First-principles data

compound & symmetry & system & theory & remark & result & experiment \\
\hline
rhombohedral titanium(III) fluoride & - & - & revPBE+D3 & - & formation energy from the elements -3.1 eV/atom & formation enthalpy -1435 kJ/mol, or -3.718 eV/atom (298 K) \\
VOF2 & C2 & - & r2SCAN+U & - & magnetic transition temperature from mean-field theory (MFT) 188 K; Θ$_{CW}$ 52 K & - \\
Ca$_{11}$(CN$_{2}$)$_{2}$N$_{6}$ & P4$_{2}$/mnm, tetragonal & - & r2SCAN & - & formation energy from the elements -1.0 eV/atom & - \\
crystalline VC deposited on Al$_{2}$O$_{3}$ & - & - & r2SCAN with HSE06 band edges & a learned potential made the glass; doubtful & p-type Schottky barrier height 3.602 eV & - \\
Si(111)/Bi$_{12}$GeO$_{20}$(110) interface & - & - & r2SCAN+rVV10 & - & shortest film–substrate distance 1.64 Å & - \\
LiTlS & P4/nmm & Tl vacancy, in the growth that favours it most & r2SCAN+rVV10 with HSE06 band edges & - & formation energy (E$_{F}$ = E$_{g}$/2) 0.53 eV & - \\
Ti$_{3}$VC$_{3}$ & Cmcm, orthorhombic & - & r2SCAN & - & product of resistivity and electron mean free path along the least favourable axis 39.0 ×10⁻¹⁶ Ω m² & - \\
AgTeSe$_{3}$ & C2/m, monoclinic & - & HSE06 + spin-orbit coupling & - & undoped Seebeck coefficient at 300 K -140 μV/K; undoped Seebeck coefficient at 600 K -106 μV/K; undoped Seebeck coefficient at 900 K -92 μV/K & - \\
fcc yttrium dihydride & - & - & r2SCAN & - & mean net atomic charge of Y from Bader analysis 1.74 e; mean net atomic charge of H from Bader analysis -0.87 e & - \\
Mn$_{3}$Ga$_{2}$Br$_{8}$ & C2/m, monoclinic & - & HSE06 & - & calculated minimum direct energy gap 3.94 eV & - \\
La$_{3}$IrZn$_{3}$ & C2/m, monoclinic & - & r2SCAN & - & volume per atom 25 Å³/atom & - \\
CaCo$_{5}$As$_{3}$ & Cmcm, orthorhombic & - & r2SCAN+DMFT at 600 K with a fixed double counting & - & magnetic-ion contribution to the states at the poorer edge of the DMFT gap (0 if there is no gap or a wide band sets it) 0.00 % & - \\
ZrSnTe & P4/nmm, tetragonal & - & r2SCAN+rVV10 & - & smallest principal plasma frequency 0.83 eV; largest principal plasma frequency 2.75 eV; ω$_{p}$ (E ∥ a) 2.75 eV; plasma frequency for light polarized along b 2.75 eV; ħω_p,c 0.83 eV; root-mean-square Fermi speed ⟨v_F²⟩^(1/2) 4.93 10⁵ m/s & - \\
AgPdO2 & Pmmm & - & r2SCAN & - & formation energy from the elements -0.4 eV/atom & - \\
NaMgP$_{7}$ & P2$_{1}$3, cubic & - & r2SCAN+rVV10 & - & calculated minimum direct energy gap 1.70 eV & - \\
TlAuI2 & C2/m & +1% uniaxial strain along [001] & SCAN+rVV10 & - & volume per atom 40 Å³/atom & - \\